Computed values

## RbTl2CrBr6 (space group R-3, No. 148)
r2SCAN+U+rVV10 results
cell volume (hexagonal axes, Z = 3): 1006 Å³

## Zr3Pd4Sb2As2 (space group I-42m, No. 121)
r2SCAN results
cell volume V (Z = 2): 475.9 Å³

## Na4MgZnCl4Br4 (space group Immm)
PET-OMat-S (machine-learned potential) results
unit cell volume (28 atoms): 746.3 Å³

## K3CdB5O10 (space group P21/c, No. 14)
PBE+D3 results
conventional cell volume: 1067 Å³
number of formula units Z: 4
volume per atom: 14.04 Å³

## In2V2Te5 (space group Cmcm, No. 63)
r2SCAN+rVV10 results
cell volume V (36 atoms): 980.3 Å³

## Cd2Cr4TeS7 (space group R3m, No. 160)
r2SCAN results
conventional cell volume (hexagonal axes): 855.1 Å³
number of atoms in the cell: 42
volume per atom: 20.36 Å³

## Ba6CdSn3Nb2O18 (space group P-3m1)
r2SCAN results
volume of the unit cell (Z = 1): 429.9 Å³

## Ca2Pt4Zn3 (space group Cmce)
r2SCAN results
unit-cell volume: 633.2 Å³
number of formula units Z: 4

## CaCdZnS3 (space group Cm, No. 8)
r2SCAN results
cell volume (12 atoms): 299.3 Å³
volume per atom: 24.94 Å³

## C13H12HgN8 (space group P-1, No. 2)
r2SCAN+rVV10 results
unit cell volume (68 atoms): 684.8 Å³
volume per atom: 10.07 Å³

## Mo2AlSi3 (space group P4mm)
r2SCAN results
volume of the conventional unit cell (Z = 1): 82.74 Å³
volume per atom: 13.79 Å³

## Nb4Ge3 (space group Pnma, No. 62)
r2SCAN results
conventional cell volume (56 atoms): 939.1 Å³
volume per atom: 16.77 Å³

## CuNiSeTe (space group R3m, No. 160)
PET-OMat-S (machine-learned potential) results
conventional cell volume (hexagonal axes): 214.2 Å³
number of atoms in the cell: 12
volume per atom: 17.85 Å³

## Pd4NiAgSn2 (space group Pmmm, No. 47)
HISS results
volume of the unit cell (8 atoms): 125.8 Å³
volume per atom: 15.73 Å³

## La2YSnN (space group P4/mmm, No. 123)
AM05 results
cell volume V: 121.7 Å³
number of formula units Z: 1

## ScNbNi2Sn2 (space group I-42d, No. 122)
r2SCAN+rVV10 results
unit-cell volume (24 atoms): 432.7 Å³

## Ra2RuH6 (space group Fm-3m, No. 225)
r2SCAN+rVV10 results
conventional cell volume (Z = 4): 551.9 Å³

## Li2Mn(OH)6 (space group P1, No. 1)
r2SCAN+rVV10 results
cell volume V (Z = 2): 207.6 Å³

## CrNiSi2 (space group P21/m, No. 11)
r2SCAN results
cell volume: 101.0 Å³
number of atoms in the cell: 8
volume per atom: 12.62 Å³

## Al4GeSiAs4 (space group Pmn21, No. 31)
HSE06 results
unit cell volume: 453.2 Å³
number of atoms in the cell: 20
volume per atom: 22.66 Å³

## CuAuIn2Te4 (space group I-4, No. 82)
HSE06 results
cell volume (16 atoms): 510.6 Å³

## Cd2Zn3Se5 (space group I-4m2, No. 119)
r2SCAN+D3(BJ) results
unit-cell volume: 492.6 Å³
number of formula units Z: 2

## Rh2Ga2Ge (space group P-3m1, No. 164)
MACE-MPA-0 (machine-learned potential) results
volume of the conventional unit cell: 80.32 Å³
number of formula units Z: 1

## Pd2InSb (space group P21/c, No. 14)
r2SCAN results
unit-cell volume (16 atoms): 312.5 Å³
volume per atom: 19.53 Å³

## MgZn2AsClI2 (space group Pm, No. 6)
PET-MAD-S 1.6 (machine-learned potential) results
volume of the conventional unit cell (Z = 1): 209.5 Å³

## Au2AgCoIn2 (space group P-4m2)
HSE06 results
remark: not the ground state
volume of the unit cell (Z = 1): 128.4 Å³

## La2Zn2AsP (space group C2/m, No. 12)
PBEsol results
cell volume V: 501.8 Å³
number of formula units Z: 4
volume per atom: 20.91 Å³

## ZnSiN2 (zinc silicon nitride) (space group P21/c, No. 14)
PBE results
unit cell volume: 178.1 Å³
number of formula units Z: 4

## Cd4Zn3SeTe6 (space group R3m, No. 160)
Stillinger-Weber (force field) results
unit cell volume (hexagonal axes, Z = 3): 1283 Å³

## Sc2InN3 (space group P-3m1, No. 164)
MACE-MPA-0 (machine-learned potential) results
unit cell volume: 72.02 Å³
number of formula units Z: 1

## CsRb2AlF6 (space group R-3m, No. 166)
r2SCAN results
conventional cell volume (hexagonal axes, 30 atoms): 596.1 Å³
volume per atom: 19.87 Å³

## Zr5Se4 (space group I4/m)
MACE-MPA-0 (machine-learned potential) results
unit cell volume: 402.4 Å³
number of atoms in the cell: 18